First-principles data

Task: estimate the r2SCAN+U result for Na2Ni5O10 (P-1).
Answer: electron effective mass m* 6.90 m_e

Q: What does r2SCAN meta-GGA give for BaAlIO6 (P312)?
A: The electron effective mass m* is 0.68 m_e.

Q: What does r2SCAN+rVV10 give for C6H16N2S4W (P-1)?
A: The electron effective mass m* is 2.30 m_e.

Q: What does r2SCAN meta-GGA give for cubic RbNiF3?
A: The electron effective mass m* is 2.40 m_e.

Task: estimate the r2SCAN meta-GGA result for Rb2NaNpF6 (P-1).
Answer: electron effective mass m* 0.52 m_e

Task: estimate the r2SCAN meta-GGA result for Zr2ON2 (P1).
Answer: electron effective mass m* 0.73 m_e

Q: What does r2SCAN+rVV10 give for RhTe2Br (C2/m)?
A: The electron effective mass m* is 0.67 m_e.

Q: What does MS1 give for InAl5As3P3 (P3m1)?
A: The electron effective mass m* is 0.34 m_e.

Task: estimate the r2SCAN meta-GGA result for Ag2TaNbO6 (P2_12_12).
Answer: electron effective mass m* 0.58 m_e

Q: What does r2SCAN+rVV10 give for C8H4Cr2O8P2 (Cmce) (remark: doubtful)?
A: The electron effective mass m* is 8.41 m_e.

Q: What does r2SCAN meta-GGA give for K3Tb2YO6 (C2/m)?
A: The electron effective mass m* is 0.68 m_e.

Q: What does DFT (PBEsol) give for YCuP2Se6 (P-31c)?
A: The electron effective mass m* is 0.76 m_e.

Q: What does mBEEF give for CsKH2 (R3m)?
A: The electron effective mass m* is 0.52 m_e.

Task: estimate the rev-vdW-DF2 result for orthorhombic GeS (Pnma).
Answer: electron effective mass m* 0.26 m_e

Q: What does r2SCAN+rVV10 give for Rb3Tl3CaCl8 (R-3m)?
A: The electron effective mass m* is 0.74 m_e.

Q: What does rVV10 give for C14H8O2 (P2_1/c) (at p = 1.5 GPa)?
A: The electron effective mass m* is 2.34 m_e.

Task: estimate the r2SCAN meta-GGA result for northupite (Na3Mg(CO3)2Cl).
Answer: electron effective mass m* 0.60 m_e

Q: What does r2SCAN meta-GGA give for monoclinic WO3 (P2_1/c) (under +1.5% shear between [010] and [001])?
A: The electron effective mass m* is 0.46 m_e.
As measured, unstrained WO3 (P21/c) has an electron mass of 0.9 m_e (298 K, approximate value).

Q: What does r2SCAN meta-GGA give for CsCdZn3As3 (Pmm2) (remark: doubtful: the gap is so narrow that the bands may be inverted)?
A: The electron effective mass m* is 0.22 m_e.

Task: estimate the r2SCAN+U result for MgV3O8 (Cm).
Answer: electron effective mass m* 4.00 m_e

Q: What does r2SCAN meta-GGA give for Sr3BiRhO6 (R-3c)?
A: The electron effective mass m* is 5.30 m_e.

Task: estimate the r2SCAN meta-GGA result for Ag3AuSe2 (R32).
Answer: electron effective mass m* 0.20 m_e

Q: What does r2SCAN+rVV10 give for Ba3As2P (P-62m)?
A: The electron effective mass m* is 0.30 m_e.

Task: estimate the r2SCAN meta-GGA result for Na2Li2PaSe4 (C2/m).
Answer: electron effective mass m* 5.20 m_e